Computed values

crystal  symmetry  system  theory  remark  result  measured
hcp silver  -  for T = 300 K  r²SCAN  metallic, and in good metals electrons carry most of the heat; the lattice part leaves out scattering by electrons, so may be too high  electron thermal conductivity ke at room temperature (WF law) 380 W/m·K; lattice thermal conductivity along the a axis 3.4 W/m·K; κL along b 3.4 W/m·K; κph ∥ c 3.1 W/m·K  Ag (Fm-3m): thermal conductivity = 419 W/(m K) (293 K); Ag (fcc, Fm-3m): thermal conductivity = 4.29 W/(cm K) (298 K)
1T-titanium diselenide  -  -  DFT-LDA  -  density of states within about 0.4 eV of the Fermi energy 0.374 states/eV per atom  -
(011) orthorhombic Rh2GaAs surface  Pmn21, no. 31  -  r²SCAN  -  γ_surf 1.38 J m-2  -
monoclinic OsPS  P21/c, no. 14  for T = 300 K  r²SCAN  -  upper cut-off frequency enclosing 50% of the integrated spectral thermal conductivity κ(ω) for 100 nm grains 118 cm^-1; upper cut-off frequency enclosing 90% of the integrated spectral thermal conductivity κ(ω) for 100 nm grains 205 cm^-1  -
orthorhombic Pt2GaCrO8  Cmmm, no. 65  -  r²SCAN  -  elastic stiffness constant C11 566 GPa; elastic stiffness constant C12 48.6 GPa; elastic stiffness constant C13 131 GPa; elastic stiffness constant C22 405 GPa; elastic stiffness constant C23 192 GPa; elastic stiffness constant C33 509 GPa  -
Sr2Cu2S3  C2/m  -  r²SCAN with spin–orbit coupling  The undoped crystal's own electrons and holes change the coefficient by 10 μV/K or more up to 10¹⁸ per cm³ at 900 K, and the second set's often at heavier doping and lower temperature too. Those values hang on the gap, and on giving electrons and holes the same relaxation time. r2SCAN usually makes a gap too narrow. HSE06 gives these bands a gap of 1.84 eV  Seebeck coefficient S of the undoped material at 600 K -454 uV/K; Seebeck coefficient S of the undoped material at 900 K -323 uV/K  -
monoclinic CeVBr6  C2/m, no. 12  -  r²SCAN+U+rVV10  -  first-neighbor distance r(V–Br) 2.61 Å; first-neighbor distance r(Ce–Br) 2.78 Å  -
monoclinic RaSrSiS4  P21/m, no. 11  -  r²SCAN+rVV10  -  first-neighbor distance r(Si–S) 2.12 Å; first-neighbor distance r(Sr–S) 2.99 Å; first-neighbor distance r(Ra–S) 3.25 Å  -